Simulation summary

## Ba3FeOsO7 (I4mm)
r2SCAN+U results
total magnetic moment: 0.00 μB per formula unit

## tetragonal Pt4CoAl5 (P4/mmm, No. 123)
v2-sregTM results
remark: another spin order may be lower
net magnetic moment: 0.77 μB per formula unit

## TiGeTe4 (Cmc21)
r2SCAN+D4 results
net moment per formula unit: 0.00 μB

## hexagonal molybdenum sulfide selenide (P6_3mc, No. 186)
HSE06+D3 results
total spin moment per formula unit: 0.00 μB

## monoclinic Ba2Fe3O6(O2) (C2, No. 5)
r2SCAN+U results
total spin moment per formula unit: 0.00 μB

## CuMg2GaS4 (Pmn21)
DFT-r2SCAN results
magnetic moment: 0.00 μB/formula unit

## trigonal Hf5Au2B8 (P-3m1, No. 164)
DFT-PBEsol results
total magnetic moment: 0.00 μB/formula unit

## cubic cobalt monogermanide (Pm-3m, No. 221)
DFT-r2SCAN results
total magnetic moment: 0.91 μB per formula unit

## tetragonal LuZrCdTl5 (P4/mmm, No. 123)
DFT-r2SCAN results
magnetic moment: 0.00 μB per formula unit

## monoclinic Na4Sn3S8 (C2/c, No. 15)
r2SCAN+rVV10 results
magnetic moment: 0.00 μB/formula unit

## VWPd4 (P4/mmm)
DFT-r2SCAN results
net moment m per formula unit: 0.00 Bohr magnetons

## HfZrVS6 (P3m1)
DFT-HSE06 results
remark: another spin order may be lower
magnetic moment per formula unit: 1.00 μB

## MgPrGa (P-62m)
HSE12 results
remark: other calculations of this phase find no net moment
magnetic moment per formula unit: 2.03 μB

## monoclinic Ca2Co5Ge4 (C2/m, No. 12)
DFT-PBEsol results
remark: another spin order may be lower
magnetic moment: 0.75 μB/formula unit

## olivine-type Mg2SiS4
DFT-r2SCAN results
total magnetic moment per formula unit: 0.00 μB

## Li3Mn2(HP2O7)(P2O7) (P1)
r2SCAN+U results
net moment per formula unit: 0.00 μB

## orthorhombic LiBaCaAu (Pmmn, No. 59)
DFT-PBE results
total spin moment: 0.00 μB per formula unit

## orthorhombic Gd3BiO7 (Cmcm, No. 63)
DFT-r2SCAN results
magnetic moment: 0.00 μB/formula unit

## triclinic Ca2CoTe4O10Cl2 (P-1, No. 2)
r2SCAN+U results
magnetic moment: 0.00 μB/formula unit

## Y7As3Te3Cl6 (Cm)
r2SCAN+rVV10 results
net moment per formula unit: 0.00 μB

## monoclinic KCrGeS3 (P2_1/m, No. 11)
DFT-r2SCAN results
total magnetic moment: 3.0 μB per formula unit

## tetragonal Na2Y2V3O10 (I4/mmm, No. 139)
PBE+U results
remark: another spin order may be lower
net moment per formula unit: 2.99 μB

## trigonal Tl2PuCl6 (P-3m1, No. 164)
PBEsol+SOC results
remark: another spin order may be lower
net magnetic moment: 3.66 μB/formula unit

## tetragonal Sr5TeS4 (I4/mmm, No. 139)
DFT-r2SCAN results
magnetic moment per formula unit: 0.00 μB

## trigonal CdCo3S4 (P3m1, No. 156)
r2SCAN+rVV10 results
magnetic moment: 0.00 μB per formula unit

## cubic HfIrCoAl (F-43m, No. 216)
DFT-PBEsol results
remark: other calculations of this phase find no net moment
magnetic moment: 0.99 μB/formula unit

## Ni3Pt (C2/m)
DFT-r2SCAN results
total spin moment: 2.62 μB per formula unit

## orthorhombic lutetium chromite (Pnma, No. 62)
DFT-PBE results
net moment per formula unit: 0.00 μB

## rhombohedral MgZn4Al10O20 (R3m, No. 160)
DFT-r2SCAN results
magnetic moment per formula unit: 0.00 μB

## cubic perovskite BaRuO3 (Pm-3m)
DFT-PBE results
remark: doubtful
net moment m per formula unit: 1.99 Bohr magnetons

## cubic ScCu24Al7 (Fm-3m, No. 225)
DFT-r2SCAN results
magnetic moment per formula unit: 0.00 μB

## tetragonal cesium perbromate (I4_1/amd, No. 141)
DFT-r2SCAN results
total magnetic moment per formula unit: 0.00 μB